Crystal	Symmetry	Functional	Result
tetragonal SrCa₃Mg₄	P4/mmm	vdW-DF-cx	unit-cell volume 254.4 Å³; number of formula units Z 1
NbTiN	P4/nmm	r2SCAN	unit-cell volume (Z = 2) 77.99 Å³
rhombohedral ordered Mg₀.₅Zn₀.₅O	R3̄m	PBEsol	unit-cell volume (hexagonal axes, 24 atoms) 229.1 Å³
tetragonal Mo₂CuAl	P4/mmm	LDA	unit-cell volume 55.56 Å³; number of formula units Z 1; volume per atom 13.89 Å³